NPtTi2V (space group Cmmm) by PBEsol+DMFT -> Sommerfeld constant 11.110 mJ/(mol K²)
AsC2InV4 (space group P-6m2), (11-20) slab, slab thickness = 4.5 Å by PBEsol+DMFT -> Sommerfeld constant 15.408 mJ/(mol K²)
AsMo3P2 (space group R32) by PBEsol+DMFT -> Sommerfeld constant 6.912 mJ/(mol K²)
GaRhSb (space group F-43m) by PBEsol+DMFT -> Sommerfeld constant 2.865 mJ/(mol K²)
Ti3VCN3 (space group Pmm2) by PBEsol+DMFT -> Sommerfeld constant 12.624 mJ/(mol K²)
TaRu2P2 (space group P-3m1), on the lattice of TaNi2P2 by PBEsol+DMFT -> Sommerfeld constant 7.675 mJ/(mol K²)
ScTi2N2 (space group Immm) by PBEsol+DMFT -> Sommerfeld constant 7.015 mJ/(mol K²)
Cr6AgSe8 (space group R-3), on the lattice of Mo6AgSe8 by PBEsol+DMFT -> Sommerfeld constant 32.23 mJ/(mol K²)
IrRu2W (space group P4/mmm) by PBEsol+DMFT -> Sommerfeld constant 7.380 mJ/(mol K²)
Co2NiTi (space group P4/mmm) by PBEsol+DMFT -> Sommerfeld constant 19.068 mJ/(mol K²)
Sn3NbS2Se3 (space group P3m1) by PBEsol+DMFT -> Sommerfeld constant 5.832 mJ/(mol K²)
NiS2, film with its surfaces parallel to the (100) planes, with a thickness of about 9 Å by PBEsol+DMFT -> Sommerfeld constant 10.947 mJ/(mol K²)
Co4CuPt (space group P-6) by PBEsol+DMFT -> Sommerfeld constant 140.46 mJ/(mol K²)
cubic perovskite BaMoO3 (space group Pm-3m), uniaxial strain ε = -2% along [111] by PBEsol+DMFT -> Sommerfeld constant 8.095 mJ/(mol K²)
CInTi2 (space group P63/mmc) by PBEsol+DMFT -> Sommerfeld constant 3.132 mJ/(mol K²)
B2CoNi (space group Pmn21) by PBEsol+DMFT -> Sommerfeld constant 4.196 mJ/(mol K²)
S2Se3Sn3Ti (space group P3m1) by PBEsol+DMFT -> Sommerfeld constant 9.792 mJ/(mol K²)
GeNi7 (space group P-6m2) by PBEsol+DMFT -> Sommerfeld constant 91.76 mJ/(mol K²)
TaMnGaC (space group P-6m2) by PBEsol+DMFT -> Sommerfeld constant 18.988 mJ/(mol K²)
L21 AlCo2Ta by PBEsol+DMFT -> Sommerfeld constant 19.244 mJ/(mol K²)
ordered Cr4In0.5Ga0.5 (space group P4/m) by PBEsol+DMFT -> Sommerfeld constant 13.035 mJ/(mol K²)
CuNi2Sn (space group P4/mmm) by PBEsol+DMFT -> Sommerfeld constant 6.712 mJ/(mol K²)
SeTi (space group P4/mmm) by PBEsol+DMFT -> Sommerfeld constant 1.946 mJ/(mol K²)
AlCuNi2 (space group I4/mmm), -0.5% equibiaxial strain in (001) by PBEsol+DMFT -> Sommerfeld constant 3.400 mJ/(mol K²)